Computed values

GePd8Te2 [R3c] was studied in r2SCAN, where its net magnetic moment equals 0.00 μB per formula unit. Within r2SCAN, the tungsten nickel boride W2NiB2 [Immm] is found to have a magnetic moment per formula unit of 0.00 μB. Within r²SCAN+rVV10, the sodium tantalum telluride NaTaTe2 [Cm] is found to have a total spin moment per formula unit of 0.00 μB. Ca4PS8V [C2/m] was studied in PBE (remark: another spin order may be lower), where its total spin moment per formula unit equals 0.52 μB. Within PBE, the Sc-Ir-Sn compound ScIrSn [Imm2] is found to have a net magnetic moment of 0.00 μB/formula unit. Within r²SCAN+rVV10, the cobalt silicide Co5Si [P2/m] (remark: another spin order may be lower) is found to have a net magnetic moment of 8.10 μB/formula unit. the cesium platinum oxide Cs4PtO4 [C2/m] was studied in r²SCAN+rVV10, where its total spin moment equals 0.00 μB/formula unit. NH4NiWSe4 [P1] was studied in r²SCAN+rVV10, where its total spin moment equals 0.00 μB per formula unit. Cl2SSc2 [P-3m1] was studied in r²SCAN+rVV10, where its net magnetic moment equals 0.00 μB/formula unit. BrCoI [Pna21] was studied in r2SCAN, where its magnetic moment equals 0.00 μB per formula unit. Within r2SCAN, PdCoOTe [R3m] (remark: another spin order may be lower) is found to have a net magnetic moment of 2.65 μB per formula unit. Within r²SCAN+U, the rubidium manganese chloride Rb6Mn3Cl14 [P3] (remark: the magnetic order is undecided) is found to have a magnetic moment of 13.00 μB per formula unit. the niobium cobalt nickel silicide NbCoNiSi2 [I-4m2] was studied in r²SCAN+SOC (remark: another spin order may be lower), where its total magnetic moment equals 1.07 μB per formula unit. Within PBEsol, the W-Fe-Ni compound WFe2Ni [P4/mmm] is found to have a magnetic moment of 1.64 μB per formula unit. the strontium silver germanide SrAgGe [Imm2] was studied in r2SCAN, where its total magnetic moment equals 0.00 μB/formula unit. copper iron tin sulphide (Cu2FeSnS4) [Fmm2] was studied in LDA, where its magnetic moment per formula unit equals 0.00 μB. Within r2SCAN, As13Ga10I3 [Pm-3] is found to have a net magnetic moment per f.u. of 0.00 μ_B. FeNi2MgN [P4/mmm] was studied in HSE06 (remark: another spin order may be lower), where its net magnetic moment equals 2.85 μB per formula unit. Within PBEsol, the Mo-Co compound MoCo8 [I4/mmm] is found to have a magnetic moment per formula unit of 8.96 μB. Within r²SCAN+rVV10, Cd2TeSe [R3m] is found to have a total magnetic moment of 0.00 μB/formula unit. Within r2SCAN, Hf18N22Si11 [P-62m] is found to have a magnetic moment per formula unit of 0.00 μB. the vanadium molybdenum aluminum carbide VMo4AlC4 [P3m1] was studied in r2SCAN, where its net magnetic moment per f.u. equals 0.00 μ_B. the strontium tin phosphide SrSn2P2 [R-3m] was studied in HSE06, where its net moment equals 0.00 μB/formula unit. Within r²SCAN+rVV10, bismuth arsenide (BiAs) [R3m] is found to have a magnetic moment of 0.00 μB per formula unit. Within PBEsol, the cesium platinum tin telluride CsPt5SnTe2 [Cmmm] is found to have a net magnetic moment per f.u. of 0.00 μ_B. Within r2SCAN, GeMnN5Si2 [P-1] is found to have a total spin moment per formula unit of 0.00 μB. the manganese molybdenum phosphide MnMo3P4 [P-6m2] was studied in PBE (remark: another spin order may be lower), where its magnetic moment equals 0.60 μB per formula unit. Within r2SCAN, PaTi2O6 [P-31m] is found to have a net magnetic moment of 0.00 μB per formula unit. BiCdGeHgNaSr [P21/m] was studied in r2SCAN, where its net moment per formula unit equals 0.00 μB. the Ru-Co compound RuCo2 [I4/mcm] was studied in PBEsol (remark: another spin order may be lower), where its magnetic moment equals 3.06 μB/formula unit. Within r²SCAN+rVV10, the zinc tin arsenide ZnSn2As2 [R-3m] is found to have a total magnetic moment per formula unit of 0.00 μB. the hafnium tantalum titanium oxide HfTa2TiO8 [P2/m] was studied in r2SCAN (remark: another spin order may be lower), where its total spin moment per formula unit equals 1.95 μB.